DFT (PBE) gives AlB2-type B₂Y (P6/mmm, hexagonal) a D(E) averaged from about 0.2 eV below to about 0.2 eV above E_F of 0.325 states/eV per atom, an average Fermi velocity of 6.030 10⁵ m/s, a direction-averaged Drude plasma frequency of 5.192 eV, a ħω_p,ab of 5.389 eV, an unscreened plasma frequency along c of 4.774 eV and an orientation-averaged ρλ product of 11.54 10⁻¹⁶ Ω m².
DFT (PBEsol) gives 3R-CaSi₂ (R3̄m, rhombohedral) (under an applied pressure of 4 GPa) a volumetric strain of -5.327 %.
r²SCAN+rVV10 gives the (1 1 1) face of Yb-Sc-Au compound YbScAu₂ (Fm3̄m, cubic) a surface formation energy of 1.38 J/m^2.
r2SCAN meta-GGA gives Sr3CaV4O12 (I4/mmm) a crystal density of 5.20 g/cm^3, an energy above the lowest-energy combination of other phases of 11 meV per atom, a cohesive energy E_c of 6.04 eV/atom and a DOS at the Fermi level of 0.30 per eV per atom.